DFT results

Q: What does DFT (r2SCAN) give for 237Np Mössbauer spectroscopy of monoclinic NpCs$_{2}$Br$_{4}$Cl$_{2}$ (C2/m)?
A: The Np Mössbauer shift δ (w.r.t. NpAl$_{2}$) is -3 mm/s.

Q: What does DFT (r2SCAN) give for tetragonal Ir$_{4}$MgY$_{2}$Ge$_{3}$ (P$\bar{4}$m2)?
A: The n(Ge 4p) per atom summed over filled states is 3.0 and the E$_{F}$-referenced center of mass of the occupied Ge 4p partial DOS is -4.23 eV.

Q: What does MGGAC give for tetragonal Al$_{2}$InPAs$_{2}$ (I$\bar{4}$m2)?
A: The conduction-band effective mass is 0.34 m_e.

Q: What does r2SCAN shifted to the HSE06 gap give for cubic perovskite RbMgF3 (Pm-3m)?
A: The optical absorption edge at 10 μm⁻¹ (direct transitions only) is 10.27 eV, the linear absorption coefficient (direct transitions, 589 nm) is 0.00 per μm and the theoretical maximum power conversion efficiency of a 0.5 μm thick solar cell from direct absorption is 0.0 %.

Task: estimate the DFT (r2SCAN) result for monoclinic Zn$_{2}$Y$_{6}$S$_{3}$ (C2/m).
Answer: shear modulus G 36.7 GPa, tensile modulus 93.0 GPa, Poisson's coefficient ν 0.27, mass density 4.73 g/cm3, bulk modulus (K) 66.6 GPa and universal elastic anisotropy index 1.0

Task: estimate the r2SCAN shifted to the HSE06 gap result for monoclinic Nd$_{2}$CN$_{2}$S$_{2}$ (C2/m).
Answer: RI (long-wavelength limit) 2.29, optical dielectric constant 5.23, refractive index at a wavelength of 589 nm 2.38, zero-frequency electronic birefringence Δn(0) 0.351, refractive-index anisotropy at 589 nm 0.395 and Abbe value 18

Task: estimate the r2SCAN+U ΔSCF, scaled to measurement result for orthorhombic Al$_{3}$YSrO$_{7}$ (Cmm2).
Answer: predicted lowest Ce³⁺ 4f → 5d excitation energy 3.36 eV

Q: What does DD-RSH-CAM give for Mo$_{In}$ in bixbyite In$_{2}$O$_{3}$ (site 24d at 0.28 0 0.25) (remark: further charges may be stable)?
A: The (3+/2+) triple donor level above the valence band is 2.10 eV, the (3+/2+) triple donor level below the conduction band is 1.60 eV, the (2+/+) double donor level above the valence band is 2.83 eV and the (2+/+) double donor level below the conduction band is 0.86 eV.